Computed values

[DFT-r2SCAN] trigonal V8Ge2C3N3 (space group P-3m1, no. 164): atomic volume = 10.4 Å^3/atom
[DFT-r2SCAN] cubic ScMnPd2 (space group Fm-3m, no. 225): volume dependence of the magnetic moment, ∂ln m/∂ln V = 0.28, hydrostatic bulk modulus = 128 GPa
[DFT-r2SCAN] tetragonal K2MgH4 (space group I4/mmm, no. 139) (remark: without LO-TO splitting): highest phonon wavenumber at q = 0 (without LO–TO splitting) = 1187 cm-1
[DFT-r2SCAN] rhombohedral CaLa2Ni9 (space group R-3m, no. 166): unsigned quadrupole coupling constant (QCC) of La = 14.0 MHz, La NQR frequency ν_NQR (highest line) = 3.01 MHz
[DFT-r2SCAN] rhombohedral Hf7Ta14CuC14 (space group R-3, no. 148), no spin: formation energy = -0.73 eV per atom
[r²SCAN+U+rVV10 shifted to the HSE06 gap] monoclinic Ga2TiF6 (space group C2/m, no. 12): long-wavelength refractive index = 1.87, ε∞ = 3.49, n at 589 nm = 1.95, Δn(λ → ∞) = 0.176, birefringence Δn at 589 nm = 0.250, Abbe's number = 12
[r²SCAN+U] orthorhombic NiCr2O4 (space group Ima2, no. 46): elastic stiffness constant C11 = 352 GPa, elastic stiffness constant C12 = 171 GPa, elastic stiffness constant C13 = 133 GPa, elastic stiffness constant C22 = 227 GPa, elastic stiffness constant C23 = 139 GPa, elastic stiffness constant C33 = 298 GPa
[r²SCAN+rVV10] VPtS3Te (space group P3m1), on the lattice of SnPtS3Te: lowest zone-centre optic mode frequency (negative when imaginary) = -30.41 cm-1
[HSE06 + spin-orbit coupling] La3GaO6 (space group Cmc21), electrons: S (300 K, doping 1e+18 cm⁻³) = -416 uV/K, S (300 K, doping 1e+19 cm⁻³) = -225 uV/K, S (300 K, doping 1e+20 cm⁻³) = -76 uV/K, S (300 K, doping 1e+21 cm⁻³) = -21 uV/K
[DFT-PBEsol] Ni3GeS4 (space group Pmm2): bulk modulus K = 100 GPa
[DFT-r2SCAN] tetragonal BaLaPd4Si4 (space group P4/mmm, no. 123), (103) face: vacuum work function = 3.64 eV
[DFT-HSE06] trigonal Mg2ZnP2 (space group P3m1, no. 156), substitutional C impurity at the P site (C_P), site 1c at 2/3 1/3 0.13: transition level ε(0/-) measured from the VBM = 0.00 eV, transition level ε(0/-) measured down from the CBM = 1.65 eV
[r²SCAN+U] triclinic Ba2Co(AsO4)2 (space group P-1, no. 2): antiferromagnetic ordering temperature = 0.42 K, magnetic transition temperature (MFA) = 2.2 K, Curie–Weiss temperature = -2.1 K, magnon bandwidth W = 0.39 meV, largest spin-wave velocity = 0.27 km/s
[DFT-HSE06] Cs2H2As2O7 (space group C2/c): calculated min. direct gap = 5.78 eV, calculated electronic band gap Eg with SOC included = 5.78 eV
[r²SCAN+rVV10] tetragonal AuInS2 (space group I-42m, no. 121): atomic volume = 25.2 Å^3/atom
[DFT-r2SCAN] cubic Ni6AuZnN2 (space group Fm-3m, no. 225): PDOS(EF) of nickel 3d orbitals per eV per atom of Ni = 1.06, PDOS(EF) of gold 5d orbitals per eV per atom of Au = 0.088, PDOS(EF) of zinc 3d orbitals per eV per atom of Zn = 0.003, PDOS(EF) of nitrogen 2p orbitals per eV per atom of N = 0.44